Computed values

Crystal, Symmetry, Method, Result
KHBr2, "R-3m, #166", r2SCAN, "unit cell volume (hexagonal axes, 12 atoms) 437.1 Å³"
PbTi2SnO6, "P4/mmm, #123", SevenNet-0 (machine-learned potential), volume of the conventional unit cell 124.1 Å³; number of formula units Z 1
LiGaTi2O6, "P4/mmm, #123", SevenNet-0 (machine-learned potential), unit cell volume 113.6 Å³; number of atoms in the cell 10
GeSn2S2Se4, "P3m1, #156", rev-vdW-DF2, volume of the conventional unit cell (Z = 1) 216.8 Å³
Ba2Ag2ZnO2Te2, "I4/mmm, #139", SevenNet-0+D3(BJ) (machine-learned potential), conventional cell volume 396.2 Å³; number of formula units Z 2; volume per atom 22.01 Å³
Au4In4SnBi3, Pm, HSEsol, unit cell volume (Z = 1) 301.0 Å³
CuPd2Al4, "Cmmm, #65", optB88-vdW, unit cell volume 219.0 Å³; number of formula units Z 2
HfVO4, "R-3m, #166", MACE-MPA-0 (machine-learned potential), unit-cell volume (hexagonal axes) 181.5 Å³; number of formula units Z 3
La4CoBiSb, Amm2, BEEF-vdW, cell volume 433.2 Å³; number of formula units Z 2; volume per atom 30.94 Å³
In2ZrF6, C2/m, HSE06, unit cell volume (18 atoms) 381.8 Å³
CaAg2SiSTe3, Cm, AM05, unit-cell volume 455.9 Å³; number of formula units Z 2
tetragonal HfO2, -, r2SCAN+rVV10, unit cell volume 65.91 Å³; number of formula units Z 2